tetragonal Cu2FeAlTe4 (space group P-4m2) by r²SCAN+rVV10 -> cell volume V 211.8 Å³, number of formula units Z 1
monoclinic lutetium hafnate (Lu2Hf2O7) (space group C2/m) by MACE-MPA-0 (machine-learned potential) -> unit-cell volume (Z = 2) 347.9 Å³